With r2SCAN, we obtain for KTbTl4Pb2 in I4/mmm, No. 139 a crystallographic density D_x of 10.30 g cm⁻³, an E_hull (compound itself excluded from the hull) of 71 meV/atom and a DOS at the Fermi level of 0.44 per eV per atom. With r2SCAN, we obtain for K2SiO3 in Cmcm a crystallographic density D_x of 2.59 g cm⁻³, an E_hull (compound itself excluded from the hull) of 15 meV/atom and a cohesive energy per atom of 5.00 eV/atom. When K2SiO3 (phase not stated) is measured, the density is 2.27 g/cm³. Calculations on Yb2NiSi in Amm2 with r2SCAN yield a crystallographic density D_x of 8.47 g cm⁻³, a cohesive energy per atom of 3.87 eV/atom and a DOS at the Fermi level of 1.216 per eV per atom. With r2SCAN+rVV10, we obtain for Mn5As2Se2 in P3m1, No. 156 a crystallographic density D_x of 4.81 g cm⁻³ and a cohesive energy per atom of 3.79 eV/atom. With r2SCAN+rVV10, we obtain for VAs in P63/mmc a crystallographic density D_x of 6.47 g cm⁻³, an E_hull (compound itself excluded from the hull) of -92 meV/atom, a cohesive energy per atom of 4.67 eV/atom and a DOS at the Fermi level of 0.31 per eV per atom. Measurements on VAs (Pnma) find a density of 6.28 g/cm³. With PBE, we obtain for β-W (no spin) a crystallographic density D_x of 18.63 g cm⁻³, a cohesive energy per atom of 8.31 eV/atom and a DOS at the Fermi level of 0.34 per eV per atom. Measurements on W (bcc, Im-3m) find a cohesive energy of 8.9 eV per atom. Measurements on W (β (A15, Cr3Si type), Pm-3n) find a density of 19.1 g/cm³ (pycnometric). With r2SCAN+rVV10, we obtain for NaLiAs2Te4 in R-3m, No. 166 a crystallographic density D_x of 5.36 g cm⁻³, an E_hull (compound itself excluded from the hull) of 59 meV/atom and a cohesive energy per atom of 2.76 eV/atom. With r2SCAN, we obtain for KBaBi in P-62m a crystallographic density D_x of 4.97 g cm⁻³, an E_hull (compound itself excluded from the hull) of 52 meV/atom and a cohesive energy per atom of 2.60 eV/atom. Calculations on Tl4WO5 in I-4 with r2SCAN yield a crystallographic density D_x of 7.28 g cm⁻³ and a cohesive energy per atom of 4.40 eV/atom. Calculations on CsRhSe2 in R-3m with r2SCAN+rVV10 yield a crystallographic density D_x of 6.53 g cm⁻³, an E_hull (compound itself excluded from the hull) of -9 meV/atom and a cohesive energy per atom of 3.85 eV/atom. With r2SCAN, we obtain for YOBr in P4/nmm, No. 129 a crystallographic density D_x of 4.85 g cm⁻³, an E_hull (compound itself excluded from the hull) of -91 meV/atom and a cohesive energy per atom of 6.00 eV/atom. With r2SCAN+rVV10, we obtain for double perovskite Ca2MnReO6 a crystallographic density D_x of 6.01 g cm⁻³, an E_hull (compound itself excluded from the hull) of -6 meV/atom and a cohesive energy per atom of 5.86 eV/atom. With r2SCAN, we obtain for NaMnF3 in P1, No. 1 a crystallographic density D_x of 3.41 g cm⁻³ and a cohesive energy per atom of 4.30 eV/atom. Experimentally, NaMnF3 (Pnma) has a density of 3.508 g/cm³ (X-ray density). Calculations on Cs2CrO4 in P-3m1, No. 164 with r2SCAN yield a crystallographic density D_x of 4.08 g cm⁻³, an E_hull (compound itself excluded from the hull) of 35 meV/atom and a cohesive energy per atom of 4.45 eV/atom. In experiments on Cs2CrO4 (Pnma), the density is 4.24 g/cm³. Calculations on CePt2Sn2 in P4/nmm, No. 129 with r2SCAN yield a crystallographic density D_x of 11.33 g cm⁻³, an E_hull (compound itself excluded from the hull) of 14 meV/atom, a cohesive energy per atom of 5.29 eV/atom and a DOS at the Fermi level of 0.58 per eV per atom. With r2SCAN+rVV10, we obtain for NbMo3Be3 in P-6m2, No. 187 a crystallographic density D_x of 7.46 g cm⁻³, an E_hull (compound itself excluded from the hull) of 225 meV/atom, a cohesive energy per atom of 5.24 eV/atom and a DOS at the Fermi level of 0.65 per eV per atom. With r2SCAN, we obtain for LaPd5Au2 in P4/mmm, No. 123 a crystallographic density D_x of 12.69 g cm⁻³, a cohesive energy per atom of 4.35 eV/atom and a DOS at the Fermi level of 0.43 per eV per atom. Calculations on NaLi2AlF6 in R3, No. 146 with r2SCAN yield a crystallographic density D_x of 2.96 g cm⁻³, an E_hull (compound itself excluded from the hull) of 36 meV/atom and a cohesive energy per atom of 4.73 eV/atom. With PBE, we obtain for NiSeO4 in Cmcm, No. 63 a crystallographic density D_x of 4.61 g cm⁻³, an E_hull (compound itself excluded from the hull) of 87 meV/atom and a cohesive energy per atom of 3.93 eV/atom. Experimentally, it has a density of 4.808 g/cm³ (NiSO4 type, 298 K, X-ray density, X-ray powder diffraction). Calculations on Ti2Ta3C3N2 in I4/mmm, No. 139 with r2SCAN yield a crystallographic density D_x of 11.08 g cm⁻³, an E_hull (compound itself excluded from the hull) of 44 meV/atom, a cohesive energy per atom of 7.71 eV/atom and a DOS at the Fermi level of 0.36 per eV per atom. Calculations on Li2Al5H in I-4m2, No. 119 with r2SCAN yield a crystallographic density D_x of 2.11 g cm⁻³, a cohesive energy per atom of 3.03 eV/atom and a DOS at the Fermi level of 0.222 per eV per atom. With r2SCAN, we obtain for Sc2Nb2C3S in P63/mmc, No. 194 a crystallographic density D_x of 5.52 g cm⁻³, a cohesive energy per atom of 6.96 eV/atom and a DOS at the Fermi level of 0.17 per eV per atom. With r2SCAN+rVV10, we obtain for Sr5In3 in I4/mcm, No. 140 a crystallographic density D_x of 4.16 g cm⁻³, an E_hull (compound itself excluded from the hull) of 16 meV/atom, a cohesive energy per atom of 2.65 eV/atom and a DOS at the Fermi level of 0.73 per eV per atom. With r2SCAN, we obtain for LaPt3O6 in Cmmm, No. 65 a crystallographic density D_x of 10.51 g cm⁻³, a cohesive energy per atom of 5.12 eV/atom and a DOS at the Fermi level of 0.275 per eV per atom.